Calculated properties

According to HSE06 with spin–orbit coupling, the InAs/In0.3125Al0.6875P0.3125Sb0.6875 interface, pseudomorphic on InP(001) has a CBM of In0.3125Al0.6875P0.3125Sb0.6875 relative to InAs of 1.10 eV, a VBM of InAs relative to In0.3125Al0.6875P0.3125Sb0.6875 of -0.246 eV, a theoretical band gap Eg of InAs of 0.319 eV and a theoretical band gap Eg of In0.3125Al0.6875P0.3125Sb0.6875 of 1.17 eV.

At the r2SCAN level, Ge2W (Pnma, orthorhombic) (T = 300 K) (remark: metallic, and in good metals electrons carry most of the heat; the lattice part leaves out scattering by electrons, so may be too high) shows an electronic thermal conductivity from the Wiedemann–Franz law at room temperature of 20 W m⁻¹ K⁻¹, a lattice thermal conductivity κL of 17 W m⁻¹ K⁻¹, a κL (isotopically pure) of 19 W m⁻¹ K⁻¹, a κ_lat (grain size 100 nm) of 10 W m⁻¹ K⁻¹, a lattice thermal diffusivity αL of 7.0 mm²/s, an isochoric volumetric heat capacity of 2.45 MJ/(m³ K) and an anharmonic phonon linewidth as a percentage of phonon frequency (weighted by heat capacity) of 0.28.

At the r²SCAN with spin–orbit coupling level, BCo3YZn (P6/mmm, hexagonal) shows a Co orbital moment for magnetization along the c axis of 0.054 μB and an orbital moment μL of Co for spins parallel to the a axis of 0.054 μB.

At the r²SCAN+rVV10 level, Fe2O3(01-12) [R-3c] on CuAlO2(11-20) [P63/mmc] shows an interface separation energy of 1.75 J/m^2, a minimum distance across the interface d_min of 1.78 angstrom and an interface dipole of 0.35 eV.

When CaIn2S4 (Fd-3m) is measured, the optical gap is 2.03 eV (powder, direct, hydrothermal microspheres, UV-Vis DRS Tauc plot). According to DD-RSH-CAM, CaIn2S4 (Cccm) has a theoretical direct band gap of 3.651 eV.

According to r2SCAN, Au4Bi4Cu (I-42m, tetragonal) (under 2 GPa) has a lattice parameter a of 5.980 angstrom, a c-axis length of 11.87 angstrom, a density of 13.20 g/cm3, an average nearest-neighbor distance ⟨dNN⟩ of 2.655 angstrom, a minimum first-shell coordination distance d_min of Cu of 2.568 angstrom and a longest center-to-vertex distance in the Cu coordination polyhedron of 2.764 angstrom.

At the r²SCAN+rVV10 level, Ca3PbTe4 (Pmmm, orthorhombic) shows an electron effective mass along the b axis of 0.059 mₑ, an electron m* (∥ a) of 2.4 mₑ and an electron effective mass me* along the c direction of 11 mₑ.

According to r2SCAN, the (001) surface plane of La2(HPO3)3·H2O (C2/c, monoclinic) (terminated by H over O) has a γ_surf of 0.35 J/m^2.

According to r2SCAN, MoSi6Ti2 (C222, orthorhombic) has a reflectivity (450 nm) of 48 %, a reflectivity (550 nm) of 49 %, a reflectivity (633 nm) of 44 % and a reflectivity (650 nm) of 44 %.

According to r²SCAN+rVV10, CoNpRbS3 (P21/m, monoclinic) has a formation energy from the elements of -1.43 eV atom⁻¹.

At the r²SCAN+rVV10 level, Cs5H6K (C2/m, monoclinic) shows a number of 5p electrons per cesium atom in filled states of 6.0, a normalized first moment of the occupied Cs 5p projected density of states about the VBM of -8.39 eV, a number of 3p electrons per potassium atom in filled states of 6.0, a normalized first moment of the occupied K 3p projected density of states about the VBM of -13.44 eV, a number of 1s electrons per hydrogen atom in filled states of 1.6 and a normalized first moment of the occupied H 1s projected density of states about the VBM of -0.65 eV.

According to r²SCAN+rVV10, As2Cl9Cs3 (P-3m1, trigonal) has a number of 5p electrons per cesium atom in filled states of 6.0, a normalized first moment of the occupied Cs 5p projected density of states about the VBM of -6.98 eV, a number of 4s electrons per arsenic atom in filled states of 1.9, a normalized first moment of the occupied As 4s projected density of states about the VBM of -9.57 eV, a number of 4p electrons per arsenic atom in filled states of 2.2 and a number of 3p electrons per chlorine atom in filled states of 5.5.

According to r2SCAN, AuLa5Ni2 (I4/mcm, tetragonal) has a net spin magnetisation including spin-orbit coupling of 1.24 μB per formula unit.

At the r²SCAN+rVV10 level, MnBi(10-10) [P63/mmc] on CuS2(110) [Pa-3] shows an interface separation energy of 1.74 J/m^2, a minimum distance across the interface d_min of 2.25 angstrom and a work function of MnBi minus that of CuS2 of -1.02 eV.

According to r²SCAN+rVV10, Cl3O2Rb7 (I4/mmm, tetragonal) has an electron density-of-states effective mass of 0.46 mₑ, an effective DOS Nc (T = 300 K) of 7.8e+18 per cm³, a gap to the next-higher conduction band of 0.87 eV, a valence-band hole effective mass of 1.5 mₑ, a valence band DOS mass of 5.1 mₑ and a Nv at room temperature of 2.9e+20 per cm³.

According to r2SCAN, Cu4S4Sn (Pnma, orthorhombic) has a Bader volume averaged over Cu sites of 13.2 Å³, a Bader volume averaged over Sn sites of 19.7 Å³ and a Bader volume averaged over S sites of 23.0 Å³.

At the r2SCAN level, MoNb4Rh5 (Pmmm, orthorhombic) shows a partial DOS of Nb 4d states at EF per eV and Nb atom of 1.01, a partial DOS of Mo 4d states at EF per eV and Mo atom of 0.88 and a partial DOS of Rh 4d states at EF per eV and Rh atom of 0.44.

According to r²SCAN+rVV10, C24H8O6 (P21/c, monoclinic) has an electron effective mass m* of 1.80 mₑ.

According to r²SCAN+rVV10, the (10-11) surface of BaIn2Ge2 (P-3m1) has a WF of 3.38 eV.

At the r2SCAN level, Al3Ga2Sr (C2/m, monoclinic) shows an intraband plasma frequency of 4.46 eV, a Fermi velocity vF (rms) of 6.89 ×10⁵ m/s, a ρλ of 19.4 ×10⁻¹⁶ Ω m², a plasma frequency along the direction where it is lowest of 2.00 eV, a Drude plasma energy (maximum over directions) of 5.94 eV and a best-axis ρλ of 12.1 ×10⁻¹⁶ Ω m².

According to r2SCAN, IrLa2Pd (Amm2, orthorhombic) has an interband ε2 averaged over 800–2500 nm of 20.

At the PBEsol level, Al6As3In2Sb5 (P3m1, trigonal) (-0.5% (0001) biaxial strain) shows a total energy per atom referenced to zero strain of 0.531 meV atom⁻¹ and an avg. in-plane stress (+ = tension) of -0.597 GPa.

At the PET-OMat-S (machine-learned potential) level, RhSn2 (Fm-3m, cubic) shows a formation energy from the elements of -0.42 eV atom⁻¹.

At the HSE06 level, Fr5H6Rb (C2/m, monoclinic) shows a theoretical direct band gap of 2.87 eV, a theoretical band gap including spin-orbit coupling of 2.83 eV and a theoretical SOC-corrected minimum direct gap of 2.83 eV.